{"formula": "Ru2FePtO6", "sg": "Cmmm", "xc": "PBE+U", "largest local magnetic moment (spin contribution) [μ_B]": 3.750}
{"formula": "MnPtRb3O4", "sg": "Cmcm", "xc": "DFT-r2SCAN", "largest local magnetic moment (spin contribution) [μ_B]": 3.590}
{"formula": "Li3CaMnN3", "sg": "R-3", "xc": "DFT-PBE", "largest local magnetic moment (spin contribution) [μ_B]": 1.574}
{"formula": "MnFe2Al", "sg": "I4/mmm", "case": "-1% biaxial strain in the (100) plane", "xc": "DFT-HSE06", "largest local magnetic moment (spin contribution) [μ_B]": 3.140}
{"formula": "CoLa2O4", "sg": "Cmce", "case": "started as Cmc21", "measured": "ordered moment = 2.9 μB (for Co)", "xc": "TPSS", "largest local magnetic moment (spin contribution) [μ_B]": 1.182}